Computed values

Au$_{2}$MnTi$_{2}$ (space group I4/mmm, #139); r2SCAN; cohesive energy: 4.22 eV/atom
AgPtNb (space group F$\bar{4}$3m, #216); r2SCAN; cohesive energy: 4.91 eV/atom